Calculated properties

Calculations on the selenium vacancy (V_Se) in Cu2CdSnTeSe3 (space group Cm, #8) (site 2a at 0.88 0 0.77, in the growth that favours it most) with r²SCAN+rVV10 with HSE06 band edges (remark: further charges may be stable) yield a formation energy for E_F in the middle of the band gap of 1.20 eV.
With r²SCAN+rVV10, we obtain for K2CdCl3F (space group Immm, #71) an electron effective mass of 0.48 mₑ.
Calculations on electrons in CaMg3O4 (space group Pmmm, #47) with r²SCAN with spin–orbit coupling yield a thermopower S with 1e+18 carriers/cm³ at 900 K of -507 uV/K, a thermopower S with 1e+19 carriers/cm³ at 900 K of -311 uV/K and a thermopower S with 1e+20 carriers/cm³ at 900 K of -135 uV/K.
Calculations on BaSrCuGe2Si (space group Fmmm, #69) with r2SCAN meta-GGA yield a Ba 5p PDOS per atom integrated over occupied states of 6.0, an occupied Ba 5p band center relative to the Fermi level of -13.47 eV, a Cu 3d PDOS per atom integrated over occupied states of 9.8, an occupied Cu 3d band center relative to the Fermi level of -3.17 eV, a Ge 4s PDOS per atom integrated over occupied states of 1.5 and an occupied Ge 4s band center relative to the Fermi level of -8.50 eV.
With rVV10, we obtain for C4H4N8 (space group P21/c) (at 1 GPa) a calculated energy gap of 2.11 eV.
Calculations on Ti3TaRu3Co (space group P4mm, #99) with DFT (PBEsol) yield a magnetic moment per atom of 0.18 μB/atom.
With r²SCAN+rVV10, we obtain for SrIrZnSn (space group R3m, #160) a density of states within about 0.4 eV of the Fermi energy of 0.407 states/eV per atom.
With PET-OMat-S (machine-learned potential), we obtain for Mn2As (space group P4/nmm) (on the lattice of Mn2Sb) a lowest optical-branch frequency at the BZ center (negative for an imaginary mode) of 73.67 cm^-1.
Calculations on SrZrO3 (space group Cmcm, #63) with r2SCAN meta-GGA yield an average electronic permittivity ε_el of 4.24.
With r2SCAN meta-GGA, we obtain for Sc3RhPtGa3Ge (space group P-6, #174) a g(E_F) of 0.41 per eV per atom.
Calculations on the molybdenum self-interstitial (Mo_i) in scheelite-type CaMoO4 (space group I41/a, #88) with r²SCAN with HSE06 band edges (remark: further charges may be stable) yield a donor level (+/0) above E_v of 3.69 eV and a donor level (+/0) below E_c of 1.19 eV.
Calculations on NiSnOS (space group P-1) with HSE06 hybrid DFT yield a calculated smallest direct gap of 1.94 eV and a bandgap calculated with spin–orbit coupling (SOC) of 1.53 eV.